Task: estimate the r²SCAN result for the (10-12) calcium magnesium nitride surface (P-3m1) (N termination above Mg).
Answer: outer atoms move out from slab middle (N) -0.26 Å